Simulation summary

When monoclinic ditantalum pentoxide (Cm) is calculated with r2SCAN shifted to the HSE06 gap, the direct absorption onset at α = 1 μm⁻¹ is 4.82 eV, the calculated offset of the absorption onset above the band gap is 0.14 eV, the direct absorption onset at α = 10 μm⁻¹ is 5.21 eV, the α_direct at λ = 589 nm is 0.00 per μm and the η_max of an ideal 0.5 μm thick solar cell (direct transitions only) is 0.0 %.
We ran r2SCAN shifted to the HSE06 gap on Ba3Al4O9 (P-1) and found that its direct absorption onset at α = 1 μm⁻¹ is 5.99 eV, its calculated offset of the absorption onset above the band gap is 0.57 eV, its direct absorption onset at α = 10 μm⁻¹ is 6.81 eV, its α_direct at λ = 589 nm is 0.00 per μm and its η_max of an ideal 0.5 μm thick solar cell (direct transitions only) is 0.0 %.
We ran r2SCAN shifted to the HSE06 gap on trigonal CaPtV2O8 (P-3m1) and found that its direct absorption onset at α = 1 μm⁻¹ is 3.54 eV, its calculated offset of the absorption onset above the band gap is 0.15 eV, its direct absorption onset at α = 10 μm⁻¹ is 3.55 eV, its α_direct at λ = 589 nm is 0.00 per μm and its η_max of an ideal 0.5 μm thick solar cell (direct transitions only) is 1.0 %.
When CdSO4·H2O (P21/c) is calculated with r2SCAN shifted to the HSE06 gap, the direct absorption onset at α = 1 μm⁻¹ is 6.71 eV, the calculated offset of the absorption onset above the band gap is 1.08 eV, the direct absorption onset at α = 10 μm⁻¹ is 7.62 eV, the α_direct at λ = 589 nm is 0.00 per μm and the η_max of an ideal 0.5 μm thick solar cell (direct transitions only) is 0.0 %.
When triclinic C8H8BrNO (P-1) is calculated with r2SCAN+rVV10 shifted to the HSE06 gap, the direct absorption onset at α = 1 μm⁻¹ is 4.16 eV, the calculated offset of the absorption onset above the band gap is 0.02 eV, the direct absorption onset at α = 10 μm⁻¹ is 4.16 eV, the α_direct at λ = 589 nm is 0.00 per μm and the η_max of an ideal 0.5 μm thick solar cell (direct transitions only) is 0.0 %.
When tetragonal ordered K0.5Na0.5InCl4 (I-4) is calculated with r2SCAN+rVV10 shifted to the HSE06 gap, the direct absorption onset at α = 1 μm⁻¹ is 4.83 eV, the calculated offset of the absorption onset above the band gap is 0.03 eV, the direct absorption onset at α = 10 μm⁻¹ is 5.41 eV, the α_direct at λ = 589 nm is 0.00 per μm and the η_max of an ideal 0.5 μm thick solar cell (direct transitions only) is 0.0 %.
When monoclinic Ba2La2Ge4O13 (C2/c) is calculated with r2SCAN shifted to the HSE06 gap, the direct absorption onset at α = 1 μm⁻¹ is 5.80 eV, the calculated offset of the absorption onset above the band gap is 0.18 eV, the direct absorption onset at α = 10 μm⁻¹ is 6.62 eV, the α_direct at λ = 589 nm is 0.00 per μm and the η_max of an ideal 0.5 μm thick solar cell (direct transitions only) is 0.0 %.
We ran r2SCAN shifted to the HSE06 gap on monoclinic NaPrP2S6 (P2_1/c) (remark: 4f levels left out) and found that its direct absorption onset at α = 1 μm⁻¹ is 3.94 eV, its calculated offset of the absorption onset above the band gap is 0.12 eV, its direct absorption onset at α = 10 μm⁻¹ is 4.11 eV, its α_direct at λ = 589 nm is 0.00 per μm and its η_max of an ideal 0.5 μm thick solar cell (direct transitions only) is 0.1 %.
When rhombohedral Mn(OH)F (R3m) is calculated with r2SCAN+U+rVV10 shifted to the HSE06 gap, the direct absorption onset at α = 1 μm⁻¹ is 4.59 eV, the calculated offset of the absorption onset above the band gap is 0.57 eV, the direct absorption onset at α = 10 μm⁻¹ is 6.34 eV, the α_direct at λ = 589 nm is 0.00 per μm and the η_max of an ideal 0.5 μm thick solar cell (direct transitions only) is 0.0 %.
When orthorhombic bismuth scandium oxide (Pnma) is calculated with r2SCAN shifted to the HSE06 gap, the direct absorption onset at α = 1 μm⁻¹ is 4.09 eV, the calculated offset of the absorption onset above the band gap is 0.20 eV, the direct absorption onset at α = 10 μm⁻¹ is 4.66 eV, the α_direct at λ = 589 nm is 0.00 per μm and the η_max of an ideal 0.5 μm thick solar cell (direct transitions only) is 0.0 %.
We ran r2SCAN+rVV10 shifted to the HSE06 gap on CsCdRhBr6 (P312) and found that its direct absorption onset at α = 1 μm⁻¹ is 3.21 eV, its calculated offset of the absorption onset above the band gap is 0.01 eV, its direct absorption onset at α = 10 μm⁻¹ is 3.31 eV, its α_direct at λ = 589 nm is 0.00 per μm and its η_max of an ideal 0.5 μm thick solar cell (direct transitions only) is 2.7 %.
When lisitsynite (KSi2BO6) is calculated with r2SCAN shifted to the HSE06 gap, the direct absorption onset at α = 1 μm⁻¹ is 8.42 eV, the calculated offset of the absorption onset above the band gap is 1.07 eV, the direct absorption onset at α = 10 μm⁻¹ is 9.24 eV, the α_direct at λ = 589 nm is 0.00 per μm and the η_max of an ideal 0.5 μm thick solar cell (direct transitions only) is 0.0 %.
When Fr3Mn2Cl7 (I4/mmm) is calculated with r2SCAN+U+rVV10 shifted to the HSE06 gap, the direct absorption onset at α = 1 μm⁻¹ is 5.61 eV, the calculated offset of the absorption onset above the band gap is 0.32 eV, the direct absorption onset at α = 10 μm⁻¹ is 5.76 eV, the α_direct at λ = 589 nm is 0.00 per μm and the η_max of an ideal 0.5 μm thick solar cell (direct transitions only) is 0.0 %.
We ran r2SCAN+rVV10 shifted to the HSE06 gap on trigonal Ba3(SH)4S (P-3m1) and found that its direct absorption onset at α = 1 μm⁻¹ is 4.02 eV, its calculated offset of the absorption onset above the band gap is 0.18 eV, its direct absorption onset at α = 10 μm⁻¹ is 4.12 eV, its α_direct at λ = 589 nm is 0.00 per μm and its η_max of an ideal 0.5 μm thick solar cell (direct transitions only) is 0.0 %.
When monoclinic Pt2GeO6 (C2/m) is calculated with r2SCAN+rVV10 shifted to the HSE06 gap, the direct absorption onset at α = 1 μm⁻¹ is 3.68 eV, the calculated offset of the absorption onset above the band gap is 0.44 eV, the direct absorption onset at α = 10 μm⁻¹ is 4.25 eV, the α_direct at λ = 589 nm is 0.00 per μm and the η_max of an ideal 0.5 μm thick solar cell (direct transitions only) is 0.5 %.
We ran r2SCAN shifted to the HSE06 gap on hexagonal Ba7Sc6Al2O19 (P6_3/mmc) and found that its direct absorption onset at α = 1 μm⁻¹ is 4.26 eV, its calculated offset of the absorption onset above the band gap is 0.44 eV, its direct absorption onset at α = 10 μm⁻¹ is 5.53 eV, its α_direct at λ = 589 nm is 0.00 per μm and its η_max of an ideal 0.5 μm thick solar cell (direct transitions only) is 0.0 %.